Calculated properties

A (1 1 2) slab of Bi3HgLi4 (P4/mmm, No. 123) was studied in r2SCAN+rVV10, where its surface energy γ equals 0.5 J/m². The (001) surface of SrPbTe2 (P4/mmm) was studied in r2SCAN+rVV10, where its surface energy γ equals 0.4 J/m². A (0 1 0) slab of Ru2Ba3LiO9 (Cmcm, No. 63) (terminated by Ba over a half layer of Li2O2 and 4 O) was studied in r2SCAN, where its surface energy γ equals 0.7 J/m². The (001) surface of GdNiO3 (Pnma) was studied in r2SCAN, where its surface energy γ equals 1.5 J/m². A (0 1 0) slab of CuCaSrGeSi2 (Fmmm, No. 69) (terminated by a half layer of SrCa over CuGeSi2) was studied in r2SCAN, where its surface energy γ equals 1.2 J/m². A (1 1 0) slab of MgCl2 (Fd-3m, No. 227) was studied in r2SCAN, where its surface energy γ equals 0.3 J/m². A (0 0 1) slab of ScOCl (Pmmn, No. 59) (terminated by Cl over Sc) was studied in r2SCAN+rVV10, where its surface energy γ equals 0.1 J/m². A (0 0 1) slab of CrCuCaS3 (P2_1/m, No. 11) (terminated by S over S and Cr) was studied in r2SCAN, where its surface energy γ equals 0.6 J/m². The (112) surface of Tb3Pd7P4 (C2/m) (ending in PdP over P) was studied in r2SCAN, where its surface energy γ equals 1.2 J/m². Within PBEsol, the (10-1) surface of Ti5Ga2 (P21/m) is found to have a surface energy γ of 2.1 J/m². A (4 1 1) slab of Sn4Ag4Ba3 (Immm, No. 71) was studied in r2SCAN, where its surface energy γ equals 0.6 J/m². A (11-21) slab of La5Ge3C (P6_3/mcm, No. 193) was studied in r2SCAN, where its surface energy γ equals 0.8 J/m². Within r2SCAN, a (2 1 1) slab of In4IrSr (Pmma, No. 51) is found to have a surface energy γ of 0.8 J/m². The (110) surface of ScRuIn (I4mm) (9.5 Å film) was studied in PBEsol, where its surface energy γ equals 1.6 J/m². Within r2SCAN, the (131) surface of PrMgGa3 (Cmcm) is found to have a surface energy γ of 1.0 J/m². Within HSE06, the (11-20) surface of YNi2CuGa4 (R-3m) (8.1 Å film) (remark: doubtful: it includes the strain energy of another functional's geometry) is found to have a surface energy γ of 1.3 J/m². Within r2SCAN+U, a (10-11) slab of apatite-type Mn3Ba5O12F (terminated by a half layer of O over Ba, a half layer of O and O) is found to have a surface energy γ of 0.6 J/m². A (11-20) slab of BiAlS2 (R-3m, No. 166) (thickness t = 10.5 Å) was studied in r2SCAN+SOC (remark: doubtful: it includes the strain energy of another functional's geometry), where its surface energy γ equals 0.4 J/m². A (0 1 0) slab of MnNiBi2O6 (P2_1/c, No. 14) was studied in r2SCAN+rVV10, where its surface energy γ equals 1.2 J/m². A (1 0 0) slab of VTlCs2Se4 (I-42m, No. 121) (thickness t = 8.4 Å) was studied in vdW-DF2 (remark: doubtful: it includes the strain energy of another functional's geometry), where its surface energy γ equals 0.2 J/m². Within HSE12s, a (1 0 1) slab of scheelite-type VLuO4 (I4_1/a, No. 88) (thickness t = 13.5 Å) (remark: doubtful: it includes the strain energy of another functional's geometry) is found to have a surface energy γ of 1.0 J/m². Within r2SCAN+rVV10, a (2 0 -3) slab of SbI (C2/m, No. 12) is found to have a surface energy γ of 0.2 J/m². Within r2SCAN, a (2 1 0) slab of Pt5P5HS5Cl2 (Pc, No. 7) is found to have a surface energy γ of 0.8 J/m². Within r2SCAN, a (21-31) slab of Cu15Pr2Li2 (R-3m, No. 166) is found to have a surface energy γ of 1.4 J/m². Within r2SCAN+D4, a (10-10) slab of β-GaGeTe is found to have a surface energy γ of 0.6 J/m². Within r2SCAN, a (10-11) slab of FeCa3N3 (P6_3/m, No. 176) is found to have a surface energy γ of 1.1 J/m². A (0 1 0) slab of Ag4La5 (C2/m, No. 12) (thickness t = 6.0 Å) was studied in HSE06 (remark: doubtful: it includes the strain energy of another functional's geometry), where its surface energy γ equals 0.8 J/m². Within r2SCAN, a (1 1 2) slab of AlLiCl4 (P-42c, No. 112) is found to have a surface energy γ of 0.1 J/m². Within r2SCAN, a (11-20) slab of Al3NiHf2 (R-3m, No. 166) is found to have a surface energy γ of 2.1 J/m². Within r2SCAN, the (001) surface of YAu3 (Pmmn) is found to have a surface energy γ of 1.0 J/m². The (110) surface of Zr4Al5 (I4/mmm) was studied in r2SCAN, where its surface energy γ equals 1.7 J/m². The (211) surface of pyrochlore Lu2V2O7 (Fd-3m) was studied in r2SCAN+U+rVV10 (remark: perhaps lowered by a distortion), where its surface energy γ equals 1.7 J/m².